First-principles data

With r2SCAN with HSE06 band edges, we obtain for YCu5 on InAlAs2(001) (remark: this method failed its lab check) an electron barrier of 0.29 eV and a hole barrier of 1.07 eV.
With r2SCAN+rVV10 with HSE06 band edges, we obtain for the P42/mnm TaO2 (100)/Pnma CaTiO3 (001) interface (remark: this method failed a lab check: a barrier's change between two metals on one substrate) an electron barrier of 0.235 eV and a hole barrier of 3.69 eV.
Calculations on ZrSi2/SiGe (001) with r2SCAN with HSE06 band edges yield an electron barrier of 0.644 eV and a hole barrier of 0.391 eV.
Calculations on Os (0001) on monoclinic tungsten trioxide-structured WO3 (−101) with r2SCAN+rVV10 with HSE06 band edges yield an electron barrier of 0.09 eV.
With r2SCAN+rVV10 with HSE06 band edges, we obtain for the P4/mmm TiAl (001)/Pnma ThS2 (100) interface (remark: this method failed a lab check: a barrier's change between two metals on one substrate) an electron barrier of -0.147 eV and a hole barrier of 1.80 eV.
With r2SCAN with HSE06 band edges, we obtain for CuGa2/AlGaAs2 (110) (remark: this method failed its lab check) an electron barrier of 1.06 eV and a hole barrier of 0.68 eV.
Calculations on ScPt/CdZnTe2 (001) with r2SCAN with HSE06 band edges (remark: this method failed its lab check) yield an electron barrier of 0.52 eV and a hole barrier of 0.96 eV.
With r2SCAN with HSE06 band edges, we obtain for Co/ZnSe (110) (remark: this method failed a lab check: a barrier's change between two contacts on one III–V crystal; this method failed a lab check: a barrier's change between two nitrides or other such compounds on Si or Ge) an electron barrier of 0.838 eV and a hole barrier of 1.45 eV. Experimentally, Co on ZnSe has a Schottky barrier for electrons of 1.72 eV.
Calculations on monolayer α-In2Se3 (octahedral In down) contacted by Ru (10-10) with r2SCAN+rVV10 with HSE06 band edges (remark: the sheet didn't stay whole; this method failed a lab check: a barrier's change between two contacts, against spectra) yield an electron barrier of -0.03 eV and a hole barrier of 1.568 eV.
With r2SCAN with HSE06 band edges, we obtain for Tb/InAlP2 (110) (remark: this method failed a lab check: a barrier's change between two contacts on one III–V crystal; this method failed a lab check: a barrier's change between two nitrides or other such compounds on Si or Ge; 4f levels left out) an electron barrier of 0.91 eV and a hole barrier of 1.33 eV.
With r2SCAN+rVV10 with HSE06 band edges, we obtain for the P63/mmc Ti (10-10)/P2/c MgWO4 (010) interface (remark: this method failed a lab check: a barrier's change between two metals on one substrate) an electron barrier of 0.355 eV and a hole barrier of 4.46 eV.
With r2SCAN with HSE06 band edges, we obtain for BeCo/Ge (001) (remark: this method failed its lab check) an electron barrier of 0.61 eV and a hole barrier of 0.04 eV.
Calculations on Lu3Si5/Si (001), with As segregation with r2SCAN with HSE06 band edges (remark: this method failed its lab check) yield an electron barrier of 0.03 eV and a hole barrier of 1.09 eV.
Calculations on the Fm-3m ScAs (100)/P3121 Te (10-10) interface with r2SCAN+rVV10 with HSE06 band edges (remark: this method failed a lab check: a barrier's change between two metals on one substrate) yield an electron barrier of 0.53 eV and a hole barrier of -0.12 eV.
With r2SCAN with HSE06 band edges, we obtain for In on GaSb(001) (remark: this method failed a lab check: a barrier's change between two contacts on one III–V crystal; this method failed a lab check: a barrier's change between two nitrides or other such compounds on Si or Ge) an electron barrier of 0.55 eV and a hole barrier of -0.01 eV. In experiments on In on GaSb, the Schottky barrier for electrons is 0.6 eV (300 K, n-type, highest reported value).
With r2SCAN with HSE06 band edges, we obtain for YAu on AlGaN2(000-1) (remark: this method failed its lab check) an electron barrier of 2.46 eV and a hole barrier of 1.73 eV.
Calculations on the Pm-3m Ti3AlC (100)/F-43m ZnSe (110) interface with r2SCAN+rVV10 with HSE06 band edges (remark: this method failed a lab check: a barrier's change between two metals on one substrate) yield an electron barrier of 0.17 eV and a hole barrier of 2.17 eV.
Calculations on Pt (001) on ZrO2-ended cubic perovskite-structured BaZrO3 (001) with r2SCAN+rVV10 with HSE06 band edges yield an electron barrier of 2.41 eV.
Calculations on monolayer TiS3 contacted by As (0001) with r2SCAN+rVV10 with HSE06 band edges (remark: this method failed a lab check: a barrier's change between two contacts, against spectra) yield an electron barrier of 0.33 eV and a hole barrier of 0.786 eV.
Calculations on the P63/mmc Os (0001)/I4/mmm Ca4Bi2O (001) interface with r2SCAN+rVV10 with HSE06 band edges (remark: this method failed a lab check: a barrier's change between two metals on one substrate) yield an electron barrier of 0.215 eV and a hole barrier of 0.708 eV.
Calculations on PdGe on Si(111) with r2SCAN with HSE06 band edges yield an electron barrier of 0.619 eV and a hole barrier of 0.500 eV.
Calculations on Hf2Pd/AlN (000-1) with r2SCAN with HSE06 band edges (remark: this method failed its lab check) yield an electron barrier of 1.88 eV and a hole barrier of 3.73 eV.
Calculations on the Fd-3m YNi2 (100)/F-43m ZnS (100) interface with r2SCAN+rVV10 with HSE06 band edges (remark: this method failed a lab check: a barrier's change between two metals on one substrate) yield an electron barrier of 1.24 eV and a hole barrier of 2.16 eV.
Calculations on monolayer GeS contacted by HfN (100) with r2SCAN+rVV10 with HSE06 band edges (remark: the sheet didn't stay whole; this method failed a lab check: a barrier's change between two contacts, against spectra) yield an electron barrier of 0.607 eV and a hole barrier of 1.792 eV.